Calculated properties

Q: What does r²SCAN+rVV10 with HSE06 band edges give for Te vacancy in ZnBeTe2 (Pmn21) (site 2a at 0 0.86 0.23, in the growth that favours it most) (remark: further charges may be stable)?
A: The formation energy with Fermi level in mid gap is 2.66 eV.

Task: estimate the r²SCAN+DMFT at 600 K with a fixed double counting result for Fe17Ni12 (I-43m).
Answer: magnetic ions' share of the states at the poorer edge of the gap by DMFT, taken as 0 if there is no gap or a wide band sets it 0.00 % and mean lasting moment of the Fe atoms by DMFT 1.94 μB

Q: What does DFT (r2SCAN) give for YSc5Mg6 (Immm)?
A: The elastic constant (C44) is 56.9 GPa, the elastic constant (C55) is 13.7 GPa and the elastic constant (C66) is 56.9 GPa.

Q: What does DFT (r2SCAN) give for Ni₃BAs (C2/m, no. 12)?
A: The electrons per atom (filled shells, As 4p) is 3.6 and the band centre from the Fermi level (filled shells, As 4p) is -5.04 eV.